First-principles data

Sc4IrPd2Zn (R-3m) by r2SCAN meta-GGA -> plasma frequency 4.57 eV, √⟨v_F²⟩ 5.10 ×10⁵ m/s, bulk resistivity × electron mean free path 12.8 ×10⁻¹⁶ Ω m², minimum plasma frequency 4.51 eV, maximum plasma frequency 4.68 eV, ρλ along the most favorable axis 12.5 ×10⁻¹⁶ Ω m²
Ga3NiCa3Ge2 (P-62m, hexagonal) by r2SCAN meta-GGA -> plasma frequency 3.39 eV, √⟨v_F²⟩ 5.67 ×10⁵ m/s, bulk resistivity × electron mean free path 26.0 ×10⁻¹⁶ Ω m², minimum plasma frequency 2.92 eV, maximum plasma frequency 3.61 eV, ρλ along the most favorable axis 24.2 ×10⁻¹⁶ Ω m²
GaPt9Hf2 (P4/mmm, tetragonal) by r2SCAN meta-GGA -> plasma frequency 2.78 eV, √⟨v_F²⟩ 3.71 ×10⁵ m/s, bulk resistivity × electron mean free path 26.5 ×10⁻¹⁶ Ω m², minimum plasma frequency 2.52 eV, maximum plasma frequency 2.90 eV, ρλ along the most favorable axis 24.3 ×10⁻¹⁶ Ω m²
Ga2Ni6Tm3 (Im-3m, cubic) by r2SCAN meta-GGA -> plasma frequency 2.23 eV, √⟨v_F²⟩ 2.30 ×10⁵ m/s, bulk resistivity × electron mean free path 26.0 ×10⁻¹⁶ Ω m²